Cu5 Zn1 (C2/m, monoclinic) was studied in DFT (r2SCAN), where its 450 nm reflectance equals 57 %, its 550 nm reflectance equals 69 %, its 633 nm reflectance equals 83 % and its 650 nm reflectance equals 86 %. Within DFT (r2SCAN), Ag3ZnAl4 (Immm) is found to have a 450 nm reflectance of 71 %, a 550 nm reflectance of 71 %, a 633 nm reflectance of 69 % and a 650 nm reflectance of 69 %. Ca3GaP (Pnma) was studied in r2SCAN+rVV10, where its 450 nm reflectance equals 30 %, its 550 nm reflectance equals 38 %, its 633 nm reflectance equals 46 % and its 650 nm reflectance equals 46 %. Within DFT (r2SCAN), Ba2 Mg2 Pd1 (C2/c, monoclinic) is found to have a 450 nm reflectance of 48 %, a 550 nm reflectance of 55 %, a 633 nm reflectance of 58 % and a 650 nm reflectance of 58 %. Ga1 Ir1 Ru1 V1 (F-43m, cubic) was studied in DFT (r2SCAN), where its 450 nm reflectance equals 53 %, its 550 nm reflectance equals 57 %, its 633 nm reflectance equals 56 % and its 650 nm reflectance equals 56 %. Within DFT (r2SCAN), In1 Sc1 Zr2 (I4/mmm, tetragonal) is found to have a 450 nm reflectance of 57 %, a 550 nm reflectance of 55 %, a 633 nm reflectance of 60 % and a 650 nm reflectance of 60 %. Within DFT (r2SCAN), Ag1 Mg1 Sn2 Sr1 (I-4m2, tetragonal) is found to have a 450 nm reflectance of 45 %, a 550 nm reflectance of 48 %, a 633 nm reflectance of 44 % and a 650 nm reflectance of 43 %. Al7 Ga1 (Fm-3m, cubic) was studied in DFT (r2SCAN), where its 450 nm reflectance equals 91 %, its 550 nm reflectance equals 90 %, its 633 nm reflectance equals 89 % and its 650 nm reflectance equals 88 %. B3 Ca4 Mg1 N6 (Im-3m, cubic) was studied in DFT (r2SCAN), where its 450 nm reflectance equals 11 %, its 550 nm reflectance equals 8 %, its 633 nm reflectance equals 5 % and its 650 nm reflectance equals 4 %. Within r2SCAN+rVV10, Ge2 S1 Te3 Y6 (C2/m, monoclinic) is found to have a 450 nm reflectance of 31 %, a 550 nm reflectance of 33 %, a 633 nm reflectance of 37 % and a 650 nm reflectance of 37 %. Within DFT (r2SCAN), SrZnIn2 (Cmcm) is found to have a 450 nm reflectance of 65 %, a 550 nm reflectance of 63 %, a 633 nm reflectance of 60 % and a 650 nm reflectance of 59 %. Within DFT (r2SCAN), D022 TaPd3 (I4/mmm) is found to have a 450 nm reflectance of 56 %, a 550 nm reflectance of 53 %, a 633 nm reflectance of 53 % and a 650 nm reflectance of 53 %. Within DFT (r2SCAN), Y2PdPt4Ga3 (P-4m2) is found to have a 450 nm reflectance of 46 %, a 550 nm reflectance of 52 %, a 633 nm reflectance of 56 % and a 650 nm reflectance of 57 %. tantalum digermanide (I4/mmm, tetragonal) was studied in DFT (r2SCAN), where its 450 nm reflectance equals 57 %, its 550 nm reflectance equals 53 %, its 633 nm reflectance equals 53 % and its 650 nm reflectance equals 54 %. Within DFT (r2SCAN), C2 In1 Te1 Ti4 (P-6m2, hexagonal) is found to have a 450 nm reflectance of 44 %, a 550 nm reflectance of 45 %, a 633 nm reflectance of 52 % and a 650 nm reflectance of 52 %. NbPt8Al2 (C2/m) was studied in DFT (r2SCAN), where its 450 nm reflectance equals 60 %, its 550 nm reflectance equals 60 %, its 633 nm reflectance equals 58 % and its 650 nm reflectance equals 57 %. Ga1 S1 Zr1 (P4/nmm, tetragonal) was studied in DFT (r2SCAN), where its 450 nm reflectance equals 36 %, its 550 nm reflectance equals 38 %, its 633 nm reflectance equals 45 % and its 650 nm reflectance equals 44 %. Al4 Fe1 Ir2 (R-3m, rhombohedral) was studied in DFT (r2SCAN), where its 450 nm reflectance equals 43 %, its 550 nm reflectance equals 55 %, its 633 nm reflectance equals 62 % and its 650 nm reflectance equals 62 %. Within DFT (r2SCAN), Ge2 Pt3 Sr1 (P6/mmm, hexagonal) is found to have a 450 nm reflectance of 43 %, a 550 nm reflectance of 57 %, a 633 nm reflectance of 60 % and a 650 nm reflectance of 60 %. Bi2In2Se5 (P-3m1) was studied in r2SCAN+rVV10, where its 450 nm reflectance equals 48 %, its 550 nm reflectance equals 48 %, its 633 nm reflectance equals 49 % and its 650 nm reflectance equals 48 %. Within DFT (r2SCAN), Na6Au2Ga (R-3m) is found to have a 450 nm reflectance of 54 %, a 550 nm reflectance of 36 %, a 633 nm reflectance of 53 % and a 650 nm reflectance of 57 %. Within DFT (r2SCAN), Cu1 La1 Ni2 (R-3m, rhombohedral) is found to have a 450 nm reflectance of 50 %, a 550 nm reflectance of 56 %, a 633 nm reflectance of 58 % and a 650 nm reflectance of 59 %. Within DFT (r2SCAN), Al1 Ga2 Pd1 (Cmcm, orthorhombic) is found to have a 450 nm reflectance of 70 %, a 550 nm reflectance of 67 %, a 633 nm reflectance of 64 % and a 650 nm reflectance of 64 %. Within DFT (r2SCAN), Cu4 Ge1 (Imma, orthorhombic) is found to have a 450 nm reflectance of 53 %, a 550 nm reflectance of 64 %, a 633 nm reflectance of 69 % and a 650 nm reflectance of 69 %.